formula  symmetry  system  functional  remark  C44 [GPa]  polycrystalline Poisson's ratio ν (Hill average)  polycrystalline P-wave velocity [km s⁻¹]  aggregate shear-wave velocity V_S [km s⁻¹]  θ_D from the mean sound velocity [K]  observed
trigonal TiTaC  P3m1, No. 156  -  PET-OMat-S (machine-learned potential)  doubtful: the cell is unstable against strain in DFT  54.08  0.303  5.478  2.912  406.4  -
fluorite cadmium fluoride  Fm-3m, No. 225  at a pressure of 5 GPa  PBEsol  -  26.08  0.378  5.230  2.317  334.9  CdF2 (CaF2 type, Fm-3m) at ambient pressure: Debye temperature = 317 K (298 K, diffraction, X-ray Debye-Waller factors); CdF2 (cubic, Fm-3m) at ambient pressure: C44 = 21.8 GPa; CdF2 (fluorite, Fm-3m) at ambient pressure: Poisson's ratio = 0.36 (295 K, Hill average of single-crystal constants, ultrasonic pulse), longitudinal speed of sound = 4.838 km/s (295 K, Hill average of single-crystal constants, ultrasonic pulse), transverse speed of sound = 2.26 km/s (295 K, Hill average of single-crystal constants, ultrasonic pulse)